DFT results

- Sb$_{2}$SeS$_{2}$ (space group Pnma, No. 62), conduction electrons: HSE06 + spin-orbit coupling maximum power factor divided by relaxation time at 300 K 40 ×10¹⁰ W/(m K² s), maximum power factor divided by relaxation time at 600 K 82 ×10¹⁰ W/(m K² s), maximum power factor divided by relaxation time at 900 K 110 ×10¹⁰ W/(m K² s)
- Rb2AgVS4 (space group Fddd), holes: HSE06 + spin-orbit coupling maximum power factor divided by relaxation time at 300 K 12 ×10¹⁰ W/(m K² s), maximum power factor divided by relaxation time at 600 K 28 ×10¹⁰ W/(m K² s), maximum power factor divided by relaxation time at 900 K 41 ×10¹⁰ W/(m K² s)
- Rb2AgNbS4 (space group Fddd), electrons: r2SCAN + spin-orbit coupling maximum power factor divided by relaxation time at 300 K 13 ×10¹⁰ W/(m K² s), maximum power factor divided by relaxation time at 600 K 15 ×10¹⁰ W/(m K² s), maximum power factor divided by relaxation time at 900 K 16 ×10¹⁰ W/(m K² s)
- ordered Sr$_{0.25}$Ca$_{0.75}$S (space group Cmmm, No. 65), hole carriers: r2SCAN + spin-orbit coupling peak τ-scaled power factor σS²/τ at 300 K under the constraint abs(S) ≥ 100 μV K⁻¹ 9.2 ×10¹⁰ W/(m K² s)
- TaAs$_{2}$ (space group C2/m, No. 12), hole carriers: HSE06 + spin-orbit coupling maximum power factor divided by relaxation time at 300 K 13 ×10¹⁰ W/(m K² s), maximum power factor divided by relaxation time at 600 K 26 ×10¹⁰ W/(m K² s), maximum power factor divided by relaxation time at 900 K 36 ×10¹⁰ W/(m K² s)
- CdI2-type MgI$_{2}$ (space group P$\bar{3}$m1, No. 164), conduction electrons: HSE06 + spin-orbit coupling maximum power factor divided by relaxation time at 300 K 21 ×10¹⁰ W/(m K² s), maximum power factor divided by relaxation time at 600 K 49 ×10¹⁰ W/(m K² s), maximum power factor divided by relaxation time at 900 K 76 ×10¹⁰ W/(m K² s)
- Sr$_{3}$TeSe$_{2}$ (space group Immm, No. 71), hole carriers: HSE06 + spin-orbit coupling maximum power factor divided by relaxation time at 300 K 4.3 ×10¹⁰ W/(m K² s), maximum power factor divided by relaxation time at 600 K 14 ×10¹⁰ W/(m K² s), maximum power factor divided by relaxation time at 900 K 25 ×10¹⁰ W/(m K² s)
- Cu$_{2}$InAlSe$_{3}$S (space group P1, No. 1), conduction electrons: r2SCAN + spin-orbit coupling (remark: The undoped crystal's own electrons and holes change the coefficient by 10 μV/K or more up to 10¹⁸ per cm³ at 900 K, and the second set's often at heavier doping and lower temperature too. Those values hang on the gap, and on giving electrons and holes the same relaxation time. r2SCAN usually makes a gap too narrow. HSE06 gives these bands a gap of 1.55 eV) maximum power factor divided by relaxation time at 300 K 1.4 ×10¹⁰ W/(m K² s), maximum power factor divided by relaxation time at 600 K 3.8 ×10¹⁰ W/(m K² s), maximum power factor divided by relaxation time at 900 K 7.6 ×10¹⁰ W/(m K² s)
- LaAgO$_{2}$ (space group P6$_{3}$/mmc, No. 194), hole carriers: r2SCAN + spin-orbit coupling maximum power factor divided by relaxation time at 300 K 27 ×10¹⁰ W/(m K² s), maximum power factor divided by relaxation time at 600 K 49 ×10¹⁰ W/(m K² s)
- Be$_{2}$SnSiAs$_{4}$ (space group I$\bar{4}$, No. 82), conduction electrons: r2SCAN + spin-orbit coupling (remark: The undoped crystal's own electrons and holes change the coefficient by 10 μV/K or more up to 10¹⁸ per cm³ at 900 K, and the second set's often at heavier doping and lower temperature too. Those values hang on the gap, and on giving electrons and holes the same relaxation time. r2SCAN usually makes a gap too narrow. HSE06 gives these bands a gap of 1.20 eV) maximum power factor divided by relaxation time at 300 K 7.3 ×10¹⁰ W/(m K² s), maximum power factor divided by relaxation time at 600 K 30 ×10¹⁰ W/(m K² s), maximum power factor divided by relaxation time at 900 K 61 ×10¹⁰ W/(m K² s)
- LiBeP (space group P4/nmm, No. 129), conduction electrons: r2SCAN + spin-orbit coupling maximum power factor divided by relaxation time at 300 K 17 ×10¹⁰ W/(m K² s), maximum power factor divided by relaxation time at 600 K 53 ×10¹⁰ W/(m K² s), maximum power factor divided by relaxation time at 900 K 92 ×10¹⁰ W/(m K² s)
- SrBiGaO5 (space group C2/c), holes: HSE06 + spin-orbit coupling maximum power factor divided by relaxation time at 300 K 13 ×10¹⁰ W/(m K² s), maximum power factor divided by relaxation time at 600 K 18 ×10¹⁰ W/(m K² s), maximum power factor divided by relaxation time at 900 K 22 ×10¹⁰ W/(m K² s)
- CsGa7 (space group R-3m), holes: HSE06 + spin-orbit coupling maximum power factor divided by relaxation time at 300 K 0.13 ×10¹⁰ W/(m K² s), maximum power factor divided by relaxation time at 600 K 0.15 ×10¹⁰ W/(m K² s), maximum power factor divided by relaxation time at 900 K 0.073 ×10¹⁰ W/(m K² s)
- Sr$_{3}$Ta$_{6}$Si$_{4}$O$_{26}$ (space group P$\bar{6}$2m, No. 189), hole carriers: HSE06 + spin-orbit coupling (remark: The holes are so heavy that they may hop rather than move in bands, which the calculation assumes) maximum power factor divided by relaxation time at 300 K 7.3 ×10¹⁰ W/(m K² s), maximum power factor divided by relaxation time at 600 K 6.2 ×10¹⁰ W/(m K² s), maximum power factor divided by relaxation time at 900 K 7.2 ×10¹⁰ W/(m K² s)
- Na$_{6}$Be$_{8}$O$_{11}$ (space group P$\bar{1}$, No. 2), conduction electrons: HSE06 + spin-orbit coupling maximum power factor divided by relaxation time at 300 K 3.2 ×10¹⁰ W/(m K² s), maximum power factor divided by relaxation time at 600 K 8.6 ×10¹⁰ W/(m K² s), maximum power factor divided by relaxation time at 900 K 15 ×10¹⁰ W/(m K² s)
- aragonite-type LaBO$_{3}$, conduction electrons: HSE06 + spin-orbit coupling maximum power factor divided by relaxation time at 600 K 24 ×10¹⁰ W/(m K² s), maximum power factor divided by relaxation time at 900 K 29 ×10¹⁰ W/(m K² s)
- SrCrO4 (space group I41/a), holes: r2SCAN + spin-orbit coupling maximum power factor divided by relaxation time at 300 K 16 ×10¹⁰ W/(m K² s), maximum power factor divided by relaxation time at 600 K 24 ×10¹⁰ W/(m K² s), maximum power factor divided by relaxation time at 900 K 26 ×10¹⁰ W/(m K² s)
- CuInHfS$_{4}$ (space group Imma, No. 74), conduction electrons: HSE06 + spin-orbit coupling peak τ-scaled power factor σS²/τ at 300 K under the constraint abs(S) ≥ 100 μV K⁻¹ 2.5 ×10¹⁰ W/(m K² s), peak τ-scaled power factor σS²/τ at 600 K under the constraint abs(S) ≥ 100 μV K⁻¹ 8.5 ×10¹⁰ W/(m K² s), peak τ-scaled power factor σS²/τ at 900 K under the constraint abs(S) ≥ 100 μV K⁻¹ 20 ×10¹⁰ W/(m K² s)
- Zn$_{2}$Ge$_{3}$O$_{8}$ (space group C2/m, No. 12), conduction electrons: r2SCAN + spin-orbit coupling maximum power factor divided by relaxation time at 300 K 2.2 ×10¹⁰ W/(m K² s), maximum power factor divided by relaxation time at 600 K 6.2 ×10¹⁰ W/(m K² s), maximum power factor divided by relaxation time at 900 K 11 ×10¹⁰ W/(m K² s)
- Ti(CO3)2 (space group P21/c), holes: HSE06 + spin-orbit coupling maximum power factor divided by relaxation time at 300 K 16 ×10¹⁰ W/(m K² s), maximum power factor divided by relaxation time at 600 K 26 ×10¹⁰ W/(m K² s)
- gamma′-GaSe, hole carriers: r2SCAN + spin-orbit coupling maximum power factor divided by relaxation time at 300 K 5.2 ×10¹⁰ W/(m K² s), maximum power factor divided by relaxation time at 600 K 13 ×10¹⁰ W/(m K² s), maximum power factor divided by relaxation time at 900 K 22 ×10¹⁰ W/(m K² s)
- Ca$_{3}$ZnON$_{2}$ (space group P4/mmm, No. 123), conduction electrons: HSE06 + spin-orbit coupling maximum power factor divided by relaxation time at 300 K 12 ×10¹⁰ W/(m K² s), maximum power factor divided by relaxation time at 600 K 28 ×10¹⁰ W/(m K² s), maximum power factor divided by relaxation time at 900 K 42 ×10¹⁰ W/(m K² s)
- Na$_{2}$CO$_{3}$ (space group C2/m, No. 12), conduction electrons: r2SCAN + spin-orbit coupling maximum power factor divided by relaxation time at 300 K 3.3 ×10¹⁰ W/(m K² s), maximum power factor divided by relaxation time at 600 K 9.0 ×10¹⁰ W/(m K² s), maximum power factor divided by relaxation time at 900 K 16 ×10¹⁰ W/(m K² s)
- InTeSe$_{3}$ (space group P2$_{1}$/m, No. 11), conduction electrons: HSE06 + spin-orbit coupling maximum power factor divided by relaxation time at 300 K 0.34 ×10¹⁰ W/(m K² s), maximum power factor divided by relaxation time at 600 K 0.32 ×10¹⁰ W/(m K² s), maximum power factor divided by relaxation time at 900 K 0.41 ×10¹⁰ W/(m K² s)